Calculated properties

When Ge<sub>2</sub>Ga<sub>2</sub>Te<sub>5</sub> (P-3m1, no. 164) (-0.5% biaxial strain in the (0001) plane) is calculated with r2SCAN+rVV10, the relative change in the (0001) interplanar spacing is 0.550 %.
We ran HSE on Cs<sub>2</sub>Rb<sub>2</sub>HgSb<sub>2</sub> (R-3m, no. 166) (+1% biaxial strain in the (0001) plane) and found that its relative change in the (0001) interplanar spacing is -0.446 %.
We ran r²SCAN on CoNi3 (P-6m2) (+1.5% biaxial strain in the (0001) plane) and found that its relative change in the (0001) interplanar spacing is -0.919 %.
When MgZn<sub>6</sub>S<sub>6</sub>Se (R3m, no. 160) (-1% biaxial strain in the (0001) plane) is calculated with r²SCAN, the relative change in the (0001) interplanar spacing is 0.654 %.